Calculated properties

When In4AlSb5 (I-4m2) is calculated with r²SCAN, the lowest optical phonon at the zone centre (negative if imaginary) is 36.75 cm⁻¹.
When 2H delafossite AgAlO2 (biaxially strained by +1% in the (0001) plane) is calculated with r²SCAN, the lowest optical phonon at the zone centre (negative if imaginary) is 47.79 cm⁻¹, the mean lattice thermal conductivity at 300 K is 37.11 W/(m K), the lattice thermal conductivity across the c axis at 300 K is 38.65 W/(m K), the lattice thermal conductivity along the c axis at 300 K is 34.02 W/(m K) and the mean lattice thermal conductivity at 300 K with a single isotope of each element is 37.56 W/(m K).
When AgSb3O6 (#10) is calculated with GGA-PBEsol, the lowest optical phonon at the zone centre (negative if imaginary) is -215.1 cm⁻¹.
We ran PET-OMAD-S+D3(BJ) (machine-learned potential) on YAgHfS4 (#74) and found that its lowest optical phonon at the zone centre (negative if imaginary) is 40.03 cm⁻¹.
We ran MACE-MPA-0 (machine-learned potential) on Sr2Co3O5 (#71) and found that its lowest optical phonon at the zone centre (negative if imaginary) is 69.41 cm⁻¹.
When Zr2CO (R-3m) is calculated with MACE-MPA-0 (machine-learned potential), the lowest optical phonon at the zone centre (negative if imaginary) is 137.6 cm⁻¹.
We ran GGA-PBEsol on CsNa2CeCl6 (#146) and found that its lowest optical phonon at the zone centre (negative if imaginary) is 40.34 cm⁻¹.
We ran r²SCAN on β-MoSi2 (P6222) (+2.4% biaxial strain in the (10-10) plane) and found that its lowest optical phonon at the zone centre (negative if imaginary) is 194.9 cm⁻¹.
When WAl (#129) (lattice parameters set to WSi values) is calculated with HSE, the lowest optical phonon at the zone centre (negative if imaginary) is 182.4 cm⁻¹.
When TiCu2Ir (#225) is calculated with LDA, the lowest optical phonon at the zone centre (negative if imaginary) is 156.6 cm⁻¹.
When Sc2O2Se (#164) (uniaxial [0001] strain of -2%) is calculated with SevenNet-l3i5 (machine-learned potential), the lowest optical phonon at the zone centre (negative if imaginary) is 122.1 cm⁻¹.
We ran PET-OMat-S (machine-learned potential) on CsVTe3 (#20) and found that its lowest optical phonon at the zone centre (negative if imaginary) is 12.76 cm⁻¹.